First-principles data

Task: estimate the B3LYP result for stannite CZGS (I$\bar{4}$2m).
Answer: calculated band gap 1.77 eV
In the lab, it shows a band gap of 2.25 eV (stannite, 300 K, direct).

Q: What does r²SCAN give for parkerite-type Ni$_3$Bi$_2$S$_2$?
A: The density is 8.50 g/cm³, the energy above competing phases is 21 meV/atom, the cohesive energy is 3.79 eV/atom and the states at Fermi level is 0.38 per eV per atom.
When Ni3Bi2S2 (parkerite, Pmc21) is measured, the density is 8.4 g/cm³.

Task: estimate the r²SCAN+rVV10 result for rhombohedral perovskite caesium germanium iodide.
Answer: hole mass in the heaviest direction 0.15 mₑ, holes' distance to the next band at their edge 1.37 eV, electrons' least distance to the next band, among the states near their edge 0.22 eV and holes' least distance to the next band, among the states near their edge 1.27 eV

Q: What does LDA give for Pd$_2$BC$_2$ (I4/mmm)?
A: The density of states within about 0.2 eV of the Fermi level is 0.353 states/eV per atom.

Q: What does r²SCAN give for YCu$_3$O$_6$ (C2/m)?
A: The volume is 12.8 Å³ per atom.

Q: What does r²SCAN give for Cs2OsO5 (P63/mmc)?
A: The energy of formation is -1.48 eV per atom.

Task: estimate the r²SCAN result for Ba$_2$CdReO$_6$ (Fm$\bar{3}$m).
Answer: volume 14.5 Å³ per atom

Task: estimate the mBJ result for In$_{\mathrm{Ge}}$ (site 1 of 3) in ordered Ge$_{0.75}$Si$_{0.25}$O$_2$ (P2) (on 1 of 6 sublattice sites).
Answer: net spin moment of the cell 1 μB and largest spin moment on one atom 0.389 μB

Task: estimate the r²SCAN+D4 result for yttrium fluoroselenide (YSeF) (Pmmn).
Answer: calculated band gap 2.38 eV

Task: estimate the r²SCAN result for ThCuGeP (P4/nmm).
Answer: volume 19.2 Å³ per atom

Task: estimate the r²SCAN result for CuPdF$_4$ (C2/m).
Answer: largest atomic moment 1.37 μB, magnetisation 0.15 T and lead of parallel spins over the best other order -63 meV per magnetic atom

Q: What does GW (G0W0@PBE) give for Cd$_2$ZnS$_3$ (P3m1)?
A: The calculated smallest direct gap is 2.170 eV.